According to r²SCAN, SmPd4Ag5 [P4/mmm] has a ρ$_{calc}$ of 10.75 g cm⁻³, an energy relative to the most stable decomposition products of 15 meV atom⁻¹ and a N(E$_{F}$) of 0.26 per eV per atom.